DFT results

| crystal | space group | method | reflectance trough wavelength [nm] | reflectance at the dip minimum [%] |
|---|---|---|---|---|
| Ag5Zn2Sn | I4/mmm | r2SCAN | 450 | 66 |
| Ir₆Zn₅Ga | #71 | r2SCAN | 610 | 33 |